Computed values

At the r²SCAN level, WTa8N9 (R3m, #160) shows a unit cell volume (hexagonal axes) of 577.3 Å³ and a number of atoms in the cell of 54.
According to HSE06, InGaZnO4 (R3m) has a unit cell volume (hexagonal axes, Z = 3) of 244.8 Å³ and a volume per atom of 11.66 Å³.
At the PBE level, Sn3Si (P-4m2, #115) shows a unit cell volume of 128.5 Å³, a number of atoms in the cell of 4 and a volume per atom of 32.13 Å³.
According to PBE, Ni5Zn4Si (P4/mmm) has a unit cell volume of 119.7 Å³, a number of atoms in the cell of 10 and a volume per atom of 11.97 Å³.
At the HSE06 level, VHfCo2 (P4/mmm, #123) shows a unit cell volume (4 atoms) of 57.68 Å³.
At the PBEsol level, Ag2AlTi (Cmcm, #63) shows a unit cell volume (Z = 4) of 259.3 Å³ and a volume per atom of 16.21 Å³.
At the PBEsol level, ScInN2 (Pmn21) shows a unit cell volume of 118.3 Å³ and a number of formula units Z of 2.
According to r²SCAN+U+rVV10, hexagonal CoO has a unit cell volume (4 atoms) of 47.28 Å³ and a volume per atom of 11.82 Å³.
According to MS2, KSi2P3 (C2/c, #15) has a unit cell volume of 2163 Å³ and a number of atoms in the cell of 96.
At the r²SCAN+U level, W8Cu7SrO32 (C2, #5) shows a unit cell volume (96 atoms) of 1084 Å³.
According to PBE, Ge3Sb5 (P4mm, #99) has a unit cell volume of 218.0 Å³ and a number of atoms in the cell of 8.
At the r²SCAN+rVV10 level, α-Ge3N4 shows a unit cell volume (28 atoms) of 345.2 Å³.
At the SevenNet-0 (machine-learned potential) level, TiZr2SiO8 (Pm, #6) shows a unit cell volume of 149.3 Å³, a number of formula units Z of 1 and a volume per atom of 12.44 Å³.
At the LDA level, Ag2CO3 (P21/m) shows a unit cell volume (Z = 2) of 139.2 Å³.
According to r²SCAN, Hf3Zr7TlC9Sb (P-6m2) has a unit cell volume of 619.9 Å³ and a number of formula units Z of 2.
According to r²SCAN+rVV10, Ca3Cs4Cl10 (I4/mmm, #139) has a unit cell volume of 1103 Å³ and a number of formula units Z of 2.
According to MS-PBEl, SnAu2Ba (R-3m, #166) has a unit cell volume (hexagonal axes) of 334.5 Å³ and a number of formula units Z of 3.
At the MACE-MPA-0+D3(BJ) (machine-learned potential) level, TiSi2O6 (C222, #21) shows a unit cell volume of 282.9 Å³ and a number of atoms in the cell of 18.
At the r²SCAN+rVV10 level, Nb2Zn2Se5 (P3, #143) shows a unit cell volume of 967.5 Å³ and a number of formula units Z of 5.
At the BEEF-vdW level, Ag4Pd2Ni2Mg (Immm, #71) shows a unit cell volume of 289.3 Å³ and a number of formula units Z of 2.
According to PBEsol, Nb3Ti3Ge4 (Amm2, #38) has a unit cell volume (20 atoms) of 319.0 Å³.
At the BEEF-vdW level, GaNi2Mo (P4/mmm, #123) shows a unit cell volume of 51.47 Å³ and a number of atoms in the cell of 4.
According to OFR2, ZrTi2O (Cmmm) has a unit cell volume (8 atoms) of 116.8 Å³ and a volume per atom of 14.60 Å³.
At the r²SCAN level, TiO2 (C2/m, #12) shows a unit cell volume (48 atoms) of 613.0 Å³.
According to HSEsol, WNbMoAl (P4mm) has a unit cell volume (Z = 1) of 63.05 Å³.
According to SevenNet-l3i5 (machine-learned potential), Co7SnAl4 (P-3m1) has a unit cell volume (12 atoms) of 149.7 Å³.
At the r²SCAN+rVV10 level, Ba4AsTe2Cl (P2/m, #10) shows a unit cell volume (8 atoms) of 315.5 Å³.
At the PBEsol level, AgNb (Pmma, #51) shows a unit cell volume (Z = 2) of 67.41 Å³.
At the HSE06 level, NbMo2TiC4 (Pmm2, #25) shows a unit cell volume of 82.17 Å³ and a number of formula units Z of 1.
At the PBE level, AgPO3 (P41) shows a unit cell volume of 438.4 Å³, a number of formula units Z of 4 and a volume per atom of 21.92 Å³.
According to r²SCAN, In4Pt (R-3m, #166) has a unit cell volume (hexagonal axes, 15 atoms) of 367.0 Å³ and a volume per atom of 24.47 Å³.
At the r²SCAN level, CoTbSi2 (Cmcm, #63) shows a unit cell volume of 258.2 Å³ and a number of atoms in the cell of 16.